With PBEsol, we obtain for Co8Pt3 (C2/m) a unit cell volume (22 atoms) of 259.8 Å³. Calculations on Ba2ScAs2 (No. 72) with PBEsol yield a cell volume of 626.0 Å³ and a number of formula units Z of 4. Calculations on fcc Sn with LAK yield a unit cell volume of 119.1 Å³, a number of atoms in the cell of 4 and a volume per atom of 29.78 Å³. With r2SCAN+U, we obtain for CsKUCl6 (No. 163) a conventional cell volume (Z = 2) of 727.9 Å³. With r2SCAN, we obtain for Mg4In3Al (No. 123) a cell volume of 175.7 Å³ and a number of formula units Z of 1. Calculations on PbTa2O2F8 (No. 2) with rev-vdW-DF2 yield a cell volume (13 atoms) of 211.5 Å³ and a volume per atom of 16.27 Å³. With TM, we obtain for Ag2HgSnS2Se2 (No. 38) (remark: doubtful: the cells may differ in a second way, such as a distortion that only some of them made, so their differences needn't come from the stated change) a unit cell volume of 814.9 Å³, a number of atoms in the cell of 32 and a volume per atom of 25.47 Å³. With PBEsol, we obtain for W3Re7 (No. 156) a volume of the conventional unit cell of 149.8 Å³, a number of formula units Z of 1 and a volume per atom of 14.98 Å³. With MACE-MPA-0 (machine-learned potential), we obtain for Pb3HfTi2O9 (P4/mmm) a cell volume (15 atoms) of 198.2 Å³. Calculations on HfTiCu (No. 123) with PBEsol yield a cell volume V (Z = 2) of 98.77 Å³ and a volume per atom of 16.46 Å³. With PBE, we obtain for YPdPb (No. 189) a unit cell volume (9 atoms) of 208.1 Å³ and a volume per atom of 23.12 Å³. Calculations on SrBiO2Cl (No. 107) with r2SCAN+rVV10 yield a volume of the unit cell of 195.1 Å³ and a number of atoms in the cell of 10. With PBEsol, we obtain for MnFe4Pt3Co4 (No. 47) (remark: doubtful: it relaxed to a cell whose proportions differ from the given one's by over 8%) a unit cell volume (12 atoms) of 146.6 Å³. Calculations on Ag3Cu3Al2 (R-3m) with PET-OMat-S (machine-learned potential) yield a unit cell volume (hexagonal axes) of 358.4 Å³, a number of formula units Z of 3 and a volume per atom of 14.93 Å³. Calculations on AlYMg2 (Fm-3m) with PBEsol yield a cell volume V of 344.6 Å³, a number of formula units Z of 4 and a volume per atom of 21.54 Å³. With r2SCAN, we obtain for Ca4Mg2Ag5 (No. 72) a cell volume (44 atoms) of 1056 Å³ and a volume per atom of 23.99 Å³. With PET-OMAD-S (machine-learned potential), we obtain for HfMoN2O2 (No. 12) a unit-cell volume of 328.0 Å³ and a number of formula units Z of 4. Calculations on Hf2VMoN2 (Amm2) with r2SCAN+rVV10 yield a volume of the conventional unit cell of 158.7 Å³ and a number of formula units Z of 2. Calculations on HfNb3Mo2N6 (No. 156) with r2SCAN+SOC yield a cell volume V of 127.0 Å³ and a number of formula units Z of 1. With HSE06, we obtain for MgLaSn (I4/mmm) a cell volume of 345.6 Å³ and a number of formula units Z of 4. Calculations on Ta2Nb (No. 139) with LAK yield a cell volume of 113.7 Å³ and a number of atoms in the cell of 6. With PBEsol, we obtain for Ga2Al2BP5 (R3m) a cell volume (hexagonal axes) of 556.2 Å³, a number of atoms in the cell of 30 and a volume per atom of 18.54 Å³. With r2SCAN+U, we obtain for BaMnP2O7 (P21/c) a cell volume of 619.5 Å³ and a number of atoms in the cell of 44. With r2SCAN+rVV10, we obtain for Ag2ZrBr6 (R-3) a unit cell volume (hexagonal axes) of 764.4 Å³ and a number of atoms in the cell of 27.